Calculated properties

MgIn2GeO6 [R3]
functional: r2SCAN
magnitude of e²qQ/h at the Ge site: 2.75 MHz
highest-frequency Ge NQR line: 0.458 MHz